First-principles data

Within r²SCAN with HSE06 band edges, a Be-site vacancy (V_Be) in CdBeSe2 (cadmium beryllium selenide) [Pna21, no. 33] (remark: further charges may be stable) is found to have a number of unpaired spins in charge state 0 of 0.00, a number of unpaired spins in charge state -1 of 1 and a number of unpaired spins in charge state -2 of 0.00. Within DFT (r2SCAN), K2PbO3 [Cmc21] (at 300 K) is found to have a phonon thermal conductivity in the a direction inside one 100 nm grain of 1.1 W m-1 K-1, a b-axis κ_ph within one 100 nm crystallite of 1.0 W m-1 K-1 and a c-axis lattice thermal conductivity of a single 100 nm grain of 2.2 W m-1 K-1. Within DFT (r2SCAN), Pd2TiIn [P63/mmc] is found to have a real part ε_1 of the complex permittivity for 633 nm light of -0.10 and an ε″(633 nm) of 20. Within SOGGA, RbKAgAs (rubidium potassium silver arsenide) [P21/m, no. 11] is found to have a calculated bandgap energy of 0.99 eV. Within hybrid DFT (HSE06), As on N's site next to C on N's site in wurtzite GaN [P63mc] is found to have a pairing energy for As_N^{1+} + C_N^{1+} + h⁺ → (As_N–C_N)^{3+} (positive = bound) of 1.38 eV, a pairing energy for As_N^{1+} + C_N^{1+} → (As_N–C_N)^{2+} (positive = bound) of 1.28 eV, a pairing energy for As_N^{1+} + C_N^{0} → (As_N–C_N)^{1+} (positive = bound) of 1.29 eV, a pairing energy for As_N^{0} + C_N^{0} → (As_N–C_N)^{0} (positive = bound) of 0.66 eV and a pairing energy for As_N^{0} + C_N^{1-} → (As_N–C_N)^{1-} (positive = bound) of 0.00 eV. Within r²SCAN+U, MnSn3(PO4)4 [Pm] is found to have a largest magnetic moment from the spin density integrated over an atomic sphere of 4.22 μB. Holes in pyrite-type PbO2 [Pa-3] was studied in r²SCAN + SOC (remark: The undoped crystal's own electrons and holes change the coefficient by 10 μV/K or more up to 10²¹ per cm³ at 300 K, up to 10²¹ at 600 K and up to 10²¹ at 900 K, and the second set's often at heavier doping and lower temperature too. Those values, of which some even have their sign reversed, hang on the overlap, and on giving electrons and holes the same relaxation time. r2SCAN can close a real gap. HSE06 gives these bands no gap), where its max. power factor/τ (T = 300 K) equals 41 ×10¹⁰ W/(m K² s), its max. power factor/τ (T = 600 K) equals 33 ×10¹⁰ W/(m K² s) and its max. power factor/τ (T = 900 K) equals 13 ×10¹⁰ W/(m K² s). Within r²SCAN + SOC, Ag3VSeS3 [R3m, no. 160] (remark: The undoped crystal's own electrons and holes change the coefficient by 10 μV/K or more up to 10¹⁸ per cm³ at 600 K and up to 10¹⁹ at 900 K, and the second set's often at heavier doping and lower temperature too. Those values hang on the gap, and on giving electrons and holes the same relaxation time. r2SCAN usually makes a gap too narrow. HSE06 gives these bands a gap of 1.67 eV) is found to have a relaxation-time-normalized electrical conductivity of the undoped crystal at 600 K of 0.0072 ×10¹⁸ per Ω m s and a relaxation-time-normalized electrical conductivity of the undoped crystal at 900 K of 0.18 ×10¹⁸ per Ω m s.